First-principles data

At the r²SCAN+rVV10 level, 2H-CuGaO2 [#194] shows a magnetic moment of 0.00 μB/formula unit.
At the PBE level, NaMnFeH7 [#160] shows a magnetic moment per formula unit of 0.00 μB.
According to r²SCAN, NiCu4Al5 [#12] has a total magnetic moment per formula unit of 0.00 μB.
At the r²SCAN level, BiMgO3 [#146] shows a magnetic moment of 0.00 μB per formula unit.
According to PBEsol, Co2Ag3Ru [#10] (remark: another spin order may be lower) has a total magnetic moment of 3.90 μB/formula unit.
At the r²SCAN level, Pb4SnS5 [#166] shows a net moment per formula unit of 0.00 μB.
According to HSEsol, Mg11Cd6Zn12SnSe30 [#1] has a total magnetic moment of 0.00 μB per formula unit.
According to r²SCAN, Rb2CuMnF6 [#225] (remark: another spin order may be lower) has a total magnetic moment of 4.0 μB per formula unit.
At the r²SCAN+rVV10 level, Dy4Tl5 [#193] (remark: 4f moments left out) shows a magnetic moment of 0.00 μB/formula unit.
At the r²SCAN level, Ca(O2)2 [#12] (remark: the magnetic order is undecided) shows a total spin moment per formula unit of 2.0 μB.
According to r²SCAN, TlBaPbF5 [#40] has a total magnetic moment of 0.00 μB/formula unit.
At the r²SCAN level, Ti4GaAs [P-6m2] shows a net magnetisation per formula unit of 0.00 μ_B.
According to r²SCAN, Cs2VOCl5 [#107] has a total magnetic moment per formula unit of 0.00 μB.
According to r²SCAN+rVV10, BiAl3Te3 [#8] has a total magnetic moment of 0.00 μB per formula unit.
At the rev-vdW-DF2 level, SiS2 [#92] shows a net moment of 0.00 μB/formula unit.
At the r²SCAN level, CuTiF6 [I4/mmm] shows a total magnetic moment of 1.00 μB/formula unit.
At the r²SCAN level, BaPd2Al2 [#139] shows a net moment per formula unit of 0.00 μB.
At the PBEsol level, FeV2S4 [#12] (remark: other calculations of this phase find no net moment) shows a magnetic moment per formula unit of 0.64 μB.
According to r²SCAN, PdAg6 [#166] has a magnetic moment of 0.00 μB per formula unit.
At the r²SCAN level, NiRh2Pt2 [#139] shows a magnetic moment per formula unit of 0.96 μB.
At the r²SCAN level, MnFeF4 [P-4m2] shows a magnetic moment of 0.00 μB per formula unit.
At the HSE06 level, Ti5CrN6 [C2/m] (remark: not the ground state) shows a net moment of 2.86 μB/formula unit.
According to PBE, LuMn2BSi [#63] (remark: another spin order may be lower) has a magnetic moment of 2.04 μB per formula unit.
According to r²SCAN+rVV10, Ta2CCl2 [#194] has a net moment per formula unit of 0.00 μB.